Q: What does LAK give for cubic Ru3OsAl4 (Im-3m, No. 229)?
A: The volume is 13.6 Å3/atom.

Q: What does r2SCAN give for orthorhombic Tl3AgO2 (Ibam, No. 72)?
A: The volume is 22.9 Å3/atom.